Task: estimate the PBEsol result for γ-Mg$_2$SiO$_4$.
Answer: unit cell volume (Z = 8) 528.2 Å³

Task: estimate the r2SCAN result for TiZrGe$_2$Si$_2$ (space group #22).
Answer: unit cell volume 388.4 Å³, number of formula units Z 4 and volume per atom 16.19 Å³

Q: What does r2SCAN give for Pt$_2$SeTe$_3$ (space group #6)?
A: The unit cell volume (6 atoms) is 151.0 Å³.

Q: What does r2SCAN give for Mg$_3$HfCu$_8$ (space group #160)?
A: The unit cell volume (hexagonal axes) is 506.9 Å³, the number of atoms in the cell is 36 and the volume per atom is 14.08 Å³.

Q: What does r²SCAN+D3 give for Pt$_2$B (space group #194)?
A: The unit cell volume (6 atoms) is 75.60 Å³.

Q: What does PBE give for cubic BAs (space group #216)?
A: The unit cell volume (8 atoms) is 112.0 Å³ and the volume per atom is 14.00 Å³.

Task: estimate the r²SCAN+SOC result for Mg$_2$SbN (space group #166).
Answer: unit cell volume (hexagonal axes, Z = 3) 200.2 Å³ and volume per atom 16.68 Å³

Q: What does r2SCAN give for Nd4MgIr (space group F-43m)?
A: The unit cell volume (Z = 16) is 2834 Å³.

Task: estimate the r²SCAN+rVV10 result for KNaLuF$_5$ (space group #20).
Answer: unit cell volume (32 atoms) 463.7 Å³

Q: What does HSE06 give for RbF2 (space group I4/mmm)?
A: The unit cell volume is 117.8 Å³ and the number of formula units Z is 2.

Q: What does HSE06 give for BaSiH$_6$ (space group #225)?
A: The unit cell volume (Z = 4) is 551.7 Å³ and the volume per atom is 17.24 Å³.

Task: estimate the r2SCAN result for InAlTe$_2$ (space group #140).
Answer: unit cell volume (16 atoms) 501.0 Å³

Q: What does r²SCAN+rVV10 give for Rb$_2$BiPuS$_4$ (space group #10)?
A: The unit cell volume (Z = 1) is 227.3 Å³ and the volume per atom is 28.41 Å³.

Q: What does r2SCAN give for La$_5$Cu$_2$Au$_3$Al$_{15}$ (space group #107)?
A: The unit cell volume (50 atoms) is 1018 Å³ and the volume per atom is 20.35 Å³.

Task: estimate the vdW-DF3-opt2 result for NaCdCl$_3$ (space group #166).
Answer: unit cell volume (hexagonal axes, 30 atoms) 798.3 Å³ and volume per atom 26.61 Å³

Q: What does r2SCAN give for Au$_2$AgInSn$_4$ (space group #10)?
A: The unit cell volume (Z = 1) is 195.7 Å³ and the volume per atom is 24.47 Å³.

Task: estimate the MACE-MPA-0 (machine-learned potential) result for Hf$_3$ZrO$_8$ (space group #1).
Answer: unit cell volume 136.8 Å³ and number of formula units Z 1

Q: What does PBE give for Ru?
A: The unit cell volume is 27.54 Å³ and the number of atoms in the cell is 2.

Q: What does PBEsol give for Ta$_4$Ga$_3$Al (space group #25)?
A: The unit cell volume is 128.3 Å³ and the number of atoms in the cell is 8.

Q: What does LDA give for Nb$_4$H$_3$Se$_2$S$_6$ (space group #194)?
A: The unit cell volume (Z = 2) is 457.8 Å³.

Task: estimate the r2SCAN result for MgZn$_2$SeTe$_2$ (space group #71).
Answer: unit cell volume (Z = 2) 273.9 Å³

Q: What does PBEsol give for BaRhGeSi$_2$ (space group #107)?
A: The unit cell volume is 194.1 Å³ and the number of atoms in the cell is 10.

Q: What does r²SCAN+SOC give for ZrZn5 (space group P2/m)?
A: The unit cell volume (6 atoms) is 93.77 Å³.

Q: What does PBEsol give for WMo$_2$Ge$_6$ (space group #69)?
A: The unit cell volume (36 atoms) is 534.0 Å³.

Q: What does r2SCAN give for LuU4O4S5 (space group I4/mmm)?
A: The unit cell volume (28 atoms) is 504.8 Å³ and the volume per atom is 18.03 Å³.

Q: What does r²SCAN+rVV10 give for Bi2ZrO5 (space group P-4)?
A: The unit cell volume (64 atoms) is 961.3 Å³.

Q: What does PBEsol give for Sr2HfRuO6 (space group P4/mmm)?
A: The unit cell volume is 127.6 Å³ and the number of atoms in the cell is 10.

Task: estimate the PBE result for CdZrTa$_2$O$_8$ (space group #8).
Answer: unit cell volume (24 atoms) 323.2 Å³

Task: estimate the r²SCANh result for La$_{14}$Ti$_{12}$O$_{45}$ (space group #147).
Answer: unit cell volume 870.5 Å³, number of formula units Z 1 and volume per atom 12.26 Å³

Q: What does PBEsol give for AgLiCdSiS$_4$ (space group #82)?
A: The unit cell volume is 334.3 Å³, the number of atoms in the cell is 16 and the volume per atom is 20.89 Å³.

Task: estimate the PBEsol result for L12 ScAl$_3$.
Answer: unit cell volume (4 atoms) 67.61 Å³

Q: What does r²SCAN+rVV10 give for Cs$_2$HgGeTe$_4$ (space group #121)?
A: The unit cell volume (Z = 2) is 604.8 Å³ and the volume per atom is 37.80 Å³.